DFT results

MN12-SX predicts that beryllium (Be) in No. 194 (+1.8% shear strain between [0001] and [11-20]) has a calculated energy gap of 0.00 eV. Measurements on unstrained Be (P63/mmc) find a band gap of 0 eV (a metal, no gap).
DFT (r2SCAN) predicts that Ga₄SnS₇ in No. 7 (at 300 K) has a Λ_median of heat-carrying phonons of 37 nm, a median group velocity v_g of the heat carriers of 2.0 km s⁻¹ and a median phonon scattering time for heat-carrying modes of 19 ps.